Computed values

Formula	Symmetry	Functional	Result
Hf₄AlPb	#97	MS-B86bl	volume of the unit cell 257.1 Å³; number of formula units Z 2; volume per atom 21.42 Å³
CdIn₂TeSSe₂	#1	r2SCAN+D3(BJ)	volume of the unit cell (7 atoms) 207.2 Å³
Cs2YbBr3Cl	Immm	LAK	volume of the unit cell (Z = 2) 543.3 Å³; volume per atom 38.81 Å³
KCdBr₃	#62	HSEsol	volume of the unit cell 587.4 Å³; number of atoms in the cell 20; volume per atom 29.37 Å³
AgHg₂	#139	r2SCAN+rVV10	volume of the unit cell (6 atoms) 124.2 Å³
BaCu2O2	I41/amd	r2SCAN	volume of the unit cell (Z = 4) 329.2 Å³
In3GaN4	Pmn21	r2SCAN	volume of the unit cell (16 atoms) 230.6 Å³
Sr2Ag4Ga3Ge	P-4m2	r2SCAN	volume of the unit cell 219.0 Å³; number of atoms in the cell 10
germanium ditelluride	#186	rev-vdW-DF2	volume of the unit cell 166.5 Å³; number of formula units Z 2
SnSi₃Ge₄	#215	GFN1-xTB (tight binding)	volume of the unit cell 192.6 Å³; number of formula units Z 1
CsGaSe₂	#15	PBEsol	volume of the unit cell (Z = 4) 532.7 Å³
RaHfS₃	#62	r2SCAN+rVV10	volume of the unit cell (Z = 4) 502.0 Å³